GaCdON (Pca2₁), Ga_Cd defect; r2SCAN with HSE06 band edges; trap level Et − Ev (+1/0): 1.63 eV; trap depth Ec − Et (+1/0): 0.02 eV
stannite-type CZGeSe; Boltzmann equation in r2SCAN; wave-like tunneling fraction of the lattice thermal conductivity at room temperature from the Boltzmann transport equation with r2SCAN: 2.00 %; average phonon linewidth-to-frequency ratio at room temperature from the Boltzmann transport equation with r2SCAN: 2.30 %
Ca₂NAt (R3̄m); DFT (r2SCAN); electron effective mass mn* (density of states): 0.27 mₑ; effective density of states at the conduction band edge at room temperature: 3.5e+18 cm^-3; energy distance from the lowest conduction band to the next: 1.84 eV; hole effective mass: 0.67 mₑ; effective hole mass for density of states calculations: 1.2 mₑ; valence band effective density of states Nv at room temperature: 3.1e+19 cm^-3
rubidium calcium plutonium oxide Rb₂CaPu₃O₁₂ (P1̄); r2SCAN+U; E_hull: 38 meV/atom; mass density: 6.14 g/cm³